{"compound": "AgGaTe2", "space_group": "I-42d", "method": "vdW-DF-cx", "cell volume (16 atoms) [Å³]": 483.4}
{"compound": "NiFe₂TiO₆", "space_group": "R3", "method": "DFT-PBEsol", "cell volume (hexagonal axes, 30 atoms) [Å³]": 282.6}
{"compound": "In₄C₃", "space_group": "R3̄m", "method": "DFT-PBEsol", "cell volume (hexagonal axes, 21 atoms) [Å³]": 351.2}
{"compound": "BaLaAu₁₀", "space_group": "Pmmm", "method": "DFT-PBEsol", "cell volume [Å³]": 255.9, "number of atoms in the cell": 12}
{"compound": "ZrTi₅Zn₂In₄", "space_group": "I4mm", "method": "DFT-r2SCAN", "cell volume [Å³]": 437.2, "number of atoms in the cell": 24, "volume per atom [Å³]": 18.21}
{"compound": "MgTiAgIn", "space_group": "P4mm", "method": "DFT-PBEsol", "cell volume (Z = 1) [Å³]": 74.13}
{"compound": "LiCo2Si", "space_group": "Fm-3m", "method": "MACE-MPA-0 (machine-learned potential)", "cell volume [Å³]": 164.5, "number of atoms in the cell": 16}
{"compound": "HfZrTi2O8", "space_group": "I-4", "method": "MACE-MPA-0 (machine-learned potential)", "cell volume [Å³]": 265.1, "number of atoms in the cell": 24}
{"compound": "NbPd₆Au₂", "space_group": "Immm", "method": "PET-OMAD-S (machine-learned potential)", "cell volume [Å³]": 274.0, "number of atoms in the cell": 18, "volume per atom [Å³]": 15.22}
{"compound": "Sr₂CdO₂Br₂", "space_group": "C2/m", "method": "r2SCAN-L", "cell volume [Å³]": 326.4, "number of atoms in the cell": 14, "volume per atom [Å³]": 23.31}
{"compound": "SiC", "space_group": "P3m1", "method": "Tersoff (force field)", "cell volume (Z = 3) [Å³]": 63.28}
{"compound": "RaThF6", "space_group": "R-3c", "method": "r2SCAN+rVV10", "cell volume (hexagonal axes, 48 atoms) [Å³]": 776.6, "volume per atom [Å³]": 16.18}